DFT results

compound; symmetry; case; method; result
Mn3Sn; P63/mmc; +1.2% shear strain between [0001] and [1-100]; PBEsol+DMFT; "maximum long-time d-shell magnetic moment in the paramagnetic phase 2.038 μ_B; instantaneous d-shell moment (maximum over sites) 2.694 μ_B"
gadolinium oxyselenide (Gd2O2Se); P-3m1, #164; -; r2SCAN; "m_e* in the ab plane 0.90 m0; electron effective mass along [001] 0.91 m0"